Calculated properties

tetragonal Ti5Ru4Ir [P4/mmm, tetragonal] was studied in r²SCAN, where its absorption of a small sphere in water (400 to 700 nm) equals 6.8 μm²/μm³ and its absorption of a small sphere in water (700 to 1350 nm) equals 3.4 μm²/μm³.
monoclinic Sr(XeF2)3(PF6)2 [C2/m, monoclinic] was studied in r2SCAN+rVV10, where its electrons per atom (filled shells, P 3p) equals 0.8, its band centre from the valence band top (filled shells, P 3p) equals -5.61 eV, its electrons per atom (filled shells, Xe 5p) equals 4.6, its band centre from the valence band top (filled shells, Xe 5p) equals -1.87 eV, its electrons per atom (filled shells, F 2p) equals 5.5 and its band centre from the valence band top (filled shells, F 2p) equals -2.51 eV.
Within r2SCAN with HSE06 band edges, S vacancy in Mg2ZnSeS2 [Cmc21] is found to have a zero phonon line (hole capture at charge +1) of 2.09 eV, a relaxation energy (hole capture at charge +1) of 1.20 eV, a mean phonon energy (hole capture at charge +1) of 23 meV, a lower bound on the Huang Rhys factor (hole capture at charge +1) of 53.1, a classical barrier to nonradiative capture (hole capture at charge +1) of 0.17 eV and an emission peak if radiative (hole capture at charge +1) of 0.90 eV.
Within r²SCAN, orthorhombic Ba3Ag9Ga2 [Immm, orthorhombic] is found to have a resistivity times mean free path along worst axis of 25.8 ×10⁻¹⁶ Ω m².
Within HSE, La2ZnAgGe2 [P-6m2] is found to have a density of states within about 0.2 eV of the Fermi level of 0.649 states/eV per atom.
HfZrZnIn [P4mm] was studied in PET-OMAD-S (machine-learned potential), where its lowest optical phonon at the zone centre (negative if imaginary) equals 91.94 cm⁻¹.
tetragonal HgCdSnSe4 [I-4, tetragonal] was studied in r2SCAN+rVV10, where its mean Bader basin volume (Hg) equals 26.5 Å³, its mean Bader basin volume (Cd) equals 21.8 Å³, its mean Bader basin volume (Sn) equals 21.3 Å³ and its mean Bader basin volume (Se) equals 31.9 Å³.
Within r²SCAN, rhombohedral Y4PdZn2Al [R-3m, rhombohedral] is found to have a resistivity times mean free path along worst axis of 21.3 ×10⁻¹⁶ Ω m².
rhombohedral InGaF6 [R-3, rhombohedral] was studied in GGA-PBEsol, where its electron effective mass equals 0.50 m_e.
Within r2SCAN + spin-orbit coupling, electrons in the conduction band of triclinic Ca2TiSnSi2O10 [P-1, triclinic] (remark: The electrons are so heavy that they may hop rather than move in bands, which the calculation assumes) is found to have a Seebeck coefficient at 900 K (doping 1e+18 per cm³) of -787 μV/K, a Seebeck coefficient at 900 K (doping 1e+19 per cm³) of -589 μV/K, a Seebeck coefficient at 900 K (doping 1e+20 per cm³) of -390 μV/K and a Seebeck coefficient at 900 K (doping 1e+21 per cm³) of -184 μV/K.
tetragonal BiCu2O4 [I41/a, tetragonal] was studied in r²SCAN, where its mean on site force constant (Bi) equals 122 N/m, its mean on site force constant (Cu) equals 302 N/m and its mean on site force constant (O) equals 171 N/m.
trigonal Ba3NiGe2O8 [P-3m1, trigonal] was studied in r2SCAN+U, where its elastic constant (C11) equals 167 GPa, its elastic constant (C12) equals 68.0 GPa, its elastic constant (C13) equals 43.2 GPa, its elastic constant (C33) equals 245 GPa, its elastic constant (C44) equals 39.1 GPa and its elastic constant (C14) equals 2.9 GPa.
tetragonal PtCu3Al4 [P4/mmm, tetragonal] was studied in r²SCAN, where its density of states within about 0.2 eV of the Fermi level equals 0.229 states/eV per atom.
The 99Ru Mössbauer spectrum of Co2RuInN [P4/mmm] was studied in r²SCAN, where its field gradient's asymmetry (Ru) equals 0.00.
Mg2Zr3Cu [P4/mmm] was studied in MACE-MPA-0 (machine-learned potential) (remark: doubtful: the cell is unstable against strain in DFT), where its elastic constant C44 equals 59.83 GPa, its Poisson's ratio (Hill average) equals 0.316, its longitudinal speed of sound in a polycrystal equals 4.511 km/s, its transverse speed of sound in a polycrystal equals 2.341 km/s and its elastic Debye temperature equals 282.8 K.
trigonal Lu3C2 [P-3m1, trigonal] was studied in GGA-PBEsol, where its lowest optical phonon at the zone centre (negative if imaginary) equals 52.24 cm⁻¹.
Within r²SCAN, monoclinic Ni3ZnSi5 [C2/c, monoclinic] is found to have a resistivity times mean free path along worst axis of 17.8 ×10⁻¹⁶ Ω m².
an I4/mmm Rb2HgO2(001)/F-43m CdTe(100) heterostructure was studied in r2SCAN+rVV10 with HSE06 band edges, where its valence offset (film less substrate) equals -0.348 eV and its conduction offset (film less substrate) equals 1.75 eV.
Within GLLB-SC, trigonal Ga7AlTe2Se6 [P3m1, trigonal] is found to have an electron effective mass of 0.45 m_e.
tetragonal YPt2Ga2 [I4/mmm, tetragonal] was studied in r²SCAN, where its nearest neighbours (Pt–Ga) equals 2.54 Å and its nearest neighbours (Y–Pt) equals 3.13 Å.
Within r²SCAN, triclinic Co2Pd2Pt5 [P-1, triclinic] is found to have a site moments (Co) of 2.30 μB and a site moments (Pd) of 0.32 μB.
Within r2SCAN+U, Mg7FeSi4O16 [P-1] (at 300 K) is found to have a median free path (heat carriers) of 28 nm, a median speed (heat carriers) of 4.4 km/s and a median lifetime (heat carriers) of 6.2 ps.
cubic Cu6CrO8 [Pm-3, cubic] was studied in r2SCAN+U, where its gap slope with pressure equals 2.8 meV/GPa, its calculated gap slope with log volume equals -0.46 eV, its calculated least direct gap slope with log volume equals -0.62 eV, its log moment slope with log volume equals 0.31 and its hydrostatic bulk modulus equals 164 GPa.
Within r2SCAN+rVV10, TlHfSe2F [P21/m] is found to have an electron mass (along b) of 0.26 m_e, an electron mass (at 6° from c) of 3.4 m_e and an electron mass (at 6° from the normal to the bc plane) of 22 m_e.
Within r²SCAN, orthorhombic Li2MnPoO6 [Pnn2, orthorhombic] is found to have an energy above hull of 97 meV/atom, a cohesive energy of 4.15 eV/atom, a density of 5.88 g/cm³ and a formation energy with spin-orbit coupling of -1.514 eV/atom.
L12 YAl3 [Pm-3m] was studied in r²SCAN, where its density equals 3.69 g/cm³, its energy above competing phases equals 29 meV/atom, its cohesive energy equals 4.16 eV/atom and its states at Fermi level equals 0.27 per eV per atom. Experimentally, YAl3 (hexagonal, high-temperature) has a density of 3.6 g/cm³.
Within r²SCAN, orthorhombic In2TiO5 [Pnma, orthorhombic] is found to have a gap slope with pressure of 32.7 meV/GPa, a calculated gap slope with log volume of -5.91 eV, a calculated least direct gap slope with log volume of -6.40 eV and a hydrostatic bulk modulus of 181 GPa.
Within r²SCAN, YAu2In [P63/mmc] is found to have a formation energy of -0.77 eV/atom.
cubic Hf4GaO8 [F-43m, cubic] was studied in r²SCAN, where its density of states within about 0.4 eV of the Fermi level equals 0.228 states/eV per atom.
Within r²SCAN, Fe73Co15Ta12 metallic glass (remark: a learned potential made the glass; some cells are partly ordered) is found to have a harmonic heat capacity (100 K) of 0.197 J/(g K), a harmonic heat capacity (150 K) of 0.262 J/(g K), a harmonic heat capacity (200 K) of 0.294 J/(g K), a harmonic heat capacity (250 K) of 0.312 J/(g K), a harmonic heat capacity (300 K) of 0.322 J/(g K) and a harmonic heat capacity (400 K) of 0.333 J/(g K).
Within isotropic Eliashberg theory in r2SCAN, tetragonal Ni4Si [I4/m, tetragonal] is found to have a superconducting temperature by isotropic Eliashberg theory in r2SCAN, with any correction for spin-orbit coupling of 0.0 K.
Within r²SCAN, orthorhombic Sc2NiSn6 [Cmmm, orthorhombic] is found to have an interband ε2 (3 eV) of 20 and an interband ε2 (5 eV) of 8.9.